Q: What does HSE12s give for hexagonal HfZr4SiN2 (space group P-6m2, no. 187)?
A: The volume of the unit cell (8 atoms) is 132.0 Å³.

Q: What does HSE06 give for cubic CoCu7 (space group Fm-3m, no. 225) (remark: not the ground state)?
A: The volume of the unit cell (Z = 4) is 387.4 Å³ and the volume per atom is 12.11 Å³.